Hf2Zr3Fe2 (C2/m)
functional: r2SCAN meta-GGA
per-atom electron population of the occupied Hf(5d) states: 3.0
band center ε_5d − E_F of occupied Hf states: -1.67 eV
per-atom electron population of the occupied Zr(4d) states: 3.1
band center ε_4d − E_F of occupied Zr states: -1.83 eV
per-atom electron population of the occupied Fe(3d) states: 6.9
band center ε_3d − E_F of occupied Fe states: -1.89 eV

PbRhTeO6 (P-31c)
functional: r2SCAN meta-GGA
energy above the hull (EAH): 19 meV atom⁻¹
cohesive energy E_c: 4.16 eV/atom
theoretical density: 6.98 g/cc
E_form (SOC): -1.050 eV/atom

CuGa5Te8 (P-42m)
functional: r2SCAN+rVV10 shifted to the HSE06 gap
zero-frequency electronic refractive index: 3.17
ε_∞: 10.1
RI at 589 nm: 3.61
long-wavelength birefringence: 0.096
birefringence value (Δn) at λ = 589 nm: 0.543
direct absorption edge (α = 1 μm⁻¹): 1.21 eV

Cu2MgO3 (Pmmn)
functional: HSE06 hybrid DFT
remark: without scattering by spins
a-axis lattice thermal conductivity at 300 K (BTE, HSE06): 22.05 W/mK
HSE06 phonon thermal conductivity in the b direction at 300 K from Boltzmann transport theory: 16.53 W/mK
lattice thermal conductivity along the c axis at 300 K (BTE, HSE06): 12.60 W/mK
average isotopically pure lattice thermal conductivity at 300 K (BTE, HSE06): 17.36 W/mK
phonon thermal conductivity in the direction of highest conductivity at 300 K from HSE06 Boltzmann transport calculations: 22.05 W/mK

LuTh3C4 (Cm)
functional: r2SCAN meta-GGA
remark: the magnetic order is undecided
largest site-resolved magnetic moment: 0.03 μB
J_s: 0.03 T
abs(P(E_F)): 36 %

BaIn2Te4 (P4/nbm)
functional: r2SCAN+rVV10
F_vib including zero-point energy at 50 K: 16 meV atom⁻¹
F_vib including zero-point energy at 100 K: 8 meV atom⁻¹
F_vib including zero-point energy at 200 K: -24 meV atom⁻¹
F_vib including zero-point energy at 298 K: -68 meV atom⁻¹
F_vib including zero-point energy at 600 K: -247 meV atom⁻¹
F_vib including zero-point energy at 1000 K: -545 meV atom⁻¹

Hf2S(0001)/Ti2AlC(0001) interface
functional: r2SCAN+rVV10
work per unit area to separate the interface into two free surfaces: 3.88 J m⁻²
shortest interfacial contact distance: 2.83 angstrom
contact potential difference V_CPD: -0.44 eV

Cd5HgSe4Te2 (P3m1)
functional: HSE06 hybrid DFT
calculated band gap: 0.55 eV

Gd2Zr2O7 (gadolinium zirconate) (C2/m)
functional: HSE06 hybrid DFT
calculated minimum vertical gap between the valence and conduction bands: 5.88 eV

C14H8CuF4N4O4 (P-1)
functional: r2SCAN+rVV10
shear modulus G: 8.4 GPa
modulus of elasticity in tension: 21.8 GPa
lateral contraction ratio ν: 0.29
theoretical density: 2.01 g/cc
bulk modulus −V(∂P/∂V): 13.5 GPa
universal elastic anisotropy index: 9.8

CuPt2S4 (P2/m)
functional: r2SCAN meta-GGA
fixed-lattice dE_CBM/dT at 300 K: -0.08 meV/K
ZPR_c at fixed lattice constants: -17 meV
electron–phonon renormalisation of the conduction band minimum at 300 K with fixed lattice parameters: -31 meV

Ca2MnCr2O8·2H2O (P-1)
functional: HSE06 hybrid DFT
calculated minimum vertical gap between the valence and conduction bands: 2.35 eV